Simulation summary

[r²SCAN] AuInMg (space group F4̄3m): stiffness matrix element C11 = 103 GPa, stiffness matrix element C12 = 59.4 GPa, stiffness matrix element C44 = 24.5 GPa
[r²SCAN] D019 GaMn₃ (space group P6₃/mmc): largest phonon frequency in the Brillouin zone = 254 cm-1, average phonon wavenumber = 166 cm-1, Debye characteristic temperature from the first moment of the phonon spectrum = 319 K, maximum phonon gap = 0 cm-1, zero-point energy = 30.9 meV atom⁻¹, gravimetric heat capacity at constant volume (298 K) = 0.402 J/g·K